Calculated properties

Ca2WRe2O12 [No. 15], temperature: 300 by Boltzmann equation in PET-MAD, on a structure that the potential relaxed and DFT didn't → κC/(κP + κC) at room temperature (phonon BTE, ML potential) 26.94 %, 4-phonon scattering normalised by total scattering for heat-transporting modes at room temperature (phonon Boltzmann equation, MLFF) 6.5 %, phonon MFP at 50% of cumulative κL at room temperature from the Boltzmann transport equation with an MLIP 15.0 nm, lattice thermal conductivity κa at room temperature (Boltzmann transport, ML potential) 1.31 W m-1 K-1, BTE-calculated LTC along the b axis at room temperature using a machine-learning force field (MLFF) 1.54 W m-1 K-1, lattice thermal conductivity along the c axis at room temperature (BTE, MLIP) 1.26 W m-1 K-1
KLa2Ga3GeAs4O2 [No. 156], temperature: 300 by Boltzmann equation in PET-MAD, on a structure that the potential relaxed and DFT didn't → κC/(κP + κC) at room temperature (phonon BTE, ML potential) 3.21 %, 4-phonon scattering normalised by total scattering for heat-transporting modes at room temperature (phonon Boltzmann equation, MLFF) 8.6 %, phonon MFP at 50% of cumulative κL at room temperature from the Boltzmann transport equation with an MLIP 18.8 nm
SrThAs2 [No. 141], temperature: 300, grain: 50 by Boltzmann equation in PET-MAD, on a structure that the potential relaxed and DFT didn't → κC/(κP + κC) at room temperature (phonon BTE, ML potential) 2.82 %, 4-phonon scattering normalised by total scattering for heat-transporting modes at room temperature (phonon Boltzmann equation, MLFF) 11.6 %, phonon MFP at 50% of cumulative κL at room temperature from the Boltzmann transport equation with an MLIP 26.0 nm, lattice thermal conductivity κa at room temperature (Boltzmann transport, ML potential) 7.99 W m-1 K-1, BTE-calculated LTC along the b axis at room temperature using a machine-learning force field (MLFF) 7.99 W m-1 K-1, lattice thermal conductivity along the c axis at room temperature (BTE, MLIP) 4.00 W m-1 K-1
Be2GeSiN4 [I-4], temperature: 300 by Boltzmann equation in PET-MAD, on a structure that the potential relaxed and DFT didn't → κC/(κP + κC) at room temperature (phonon BTE, ML potential) 0.11 %, 4-phonon scattering normalised by total scattering for heat-transporting modes at room temperature (phonon Boltzmann equation, MLFF) 1.5 %, phonon MFP at 50% of cumulative κL at room temperature from the Boltzmann transport equation with an MLIP 228.4 nm, lattice thermal conductivity κa at room temperature (Boltzmann transport, ML potential) 84.25 W m-1 K-1, BTE-calculated LTC along the b axis at room temperature using a machine-learning force field (MLFF) 84.25 W m-1 K-1, lattice thermal conductivity along the c axis at room temperature (BTE, MLIP) 89.16 W m-1 K-1
Be3SeS2 [Imm2], temperature: 300 by Boltzmann equation in PET-MAD, on a structure that the potential relaxed and DFT didn't → κC/(κP + κC) at room temperature (phonon BTE, ML potential) 0.11 %, 4-phonon scattering normalised by total scattering for heat-transporting modes at room temperature (phonon Boltzmann equation, MLFF) 4.0 %, phonon MFP at 50% of cumulative κL at room temperature from the Boltzmann transport equation with an MLIP 211.7 nm, lattice thermal conductivity κa at room temperature (Boltzmann transport, ML potential) 55.86 W m-1 K-1, BTE-calculated LTC along the b axis at room temperature using a machine-learning force field (MLFF) 81.17 W m-1 K-1, lattice thermal conductivity along the c axis at room temperature (BTE, MLIP) 57.04 W m-1 K-1